When Li3Ni4Al3O10 (space group P2/m) is calculated with r²SCAN+U, the volume of the conventional unit cell (40 atoms) is 342.4 Å³ and the volume per atom is 8.560 Å³.
When L11 CoPt is calculated with vdW-DF-C09, the cell volume V (hexagonal axes, Z = 3) is 79.20 Å³.
When AlSCl7 (space group R3m) is calculated with r²SCAN+D4, the unit cell volume (hexagonal axes) is 818.6 Å³ and the number of formula units Z is 3.
We ran r²SCANh on Ba2HfTiO6 (space group Fm-3m) and found that its cell volume is 540.4 Å³ and its number of atoms in the cell is 40.
We ran PBEsol on CaScBiTe2Se2 (space group P2/m) and found that its cell volume V (Z = 1) is 204.4 Å³.
We ran vdW-DF3-opt2 on half-Heusler ZrPtSn and found that its cell volume V (Z = 4) is 258.6 Å³ and its volume per atom is 21.55 Å³.
When MnNb3Se8 (space group P-6m2) is calculated with r²SCAN+rVV10, the conventional cell volume (Z = 1) is 263.6 Å³.
We ran PET-MAD-S 1.6+D3(BJ) (machine-learned potential) on Al5BN6 (space group R3) and found that its volume of the unit cell (hexagonal axes) is 341.2 Å³ and its number of formula units Z is 3.
We ran PET-OMat-S (machine-learned potential) on YLuAl2 (space group P4/mmm) and found that its unit-cell volume is 90.15 Å³ and its number of formula units Z is 1.
When ScIrSbTe5 (space group C2/m) is calculated with r²SCAN+rVV10, the cell volume (128 atoms) is 3621 Å³.
We ran LDA on CuAu-ordered GaAlAs2 (space group P-4m2) and found that its unit cell volume (4 atoms) is 89.25 Å³.
We ran r2SCAN on Pb6STeSe4 (space group Cm) and found that its unit cell volume (Z = 2) is 716.1 Å³.
We ran optB88-vdW on Cs2Ag2Cd2Te3Se (space group C2) and found that its unit cell volume is 670.7 Å³, its number of atoms in the cell is 20 and its volume per atom is 33.53 Å³.
When rock-salt PbTe (space group Fm-3m) is calculated with PBE, the cell volume (Z = 4) is 283.3 Å³.
When CrB4 (space group Immm) is calculated with PET-OMat-S (machine-learned potential), the unit cell volume is 74.21 Å³, the number of atoms in the cell is 10 and the volume per atom is 7.421 Å³.
We ran r²SCAN+U on EuCu(CO3)2 (space group C2/c) and found that its volume of the conventional unit cell is 450.0 Å³ and its number of atoms in the cell is 40.
When Pb3NSb (space group Pm-3m) is calculated with MACE-MPA-0 (machine-learned potential), the volume of the unit cell (5 atoms) is 131.4 Å³ and the volume per atom is 26.29 Å³.
When AcAgOTe (space group P4/nmm) is calculated with PBEsol, the cell volume (Z = 2) is 181.3 Å³ and the volume per atom is 22.66 Å³.
We ran r2SCAN on Rh3ZnAl2 (space group P4/mmm) and found that its conventional cell volume (Z = 1) is 79.20 Å³ and its volume per atom is 13.20 Å³.
When WNi2Ag (space group P4/mmm) is calculated with LDA, the conventional cell volume is 51.36 Å³ and the number of formula units Z is 1.
We ran r2SCAN on LiAg2VO4 (space group P2/c) and found that its conventional cell volume (32 atoms) is 435.2 Å³.
We ran HISS on TaNiTi2 (space group P4/mmm) and found that its unit cell volume (Z = 1) is 61.70 Å³.
We ran PBE+D3(BJ) on CuPt-ordered Ga2AsSb (space group R3m) and found that its unit cell volume (hexagonal axes) is 310.6 Å³, its number of formula units Z is 3 and its volume per atom is 25.88 Å³.
We ran r2SCAN on UPb2TeO8 (space group P2_1/c) and found that its unit cell volume is 358.8 Å³ and its number of atoms in the cell is 24.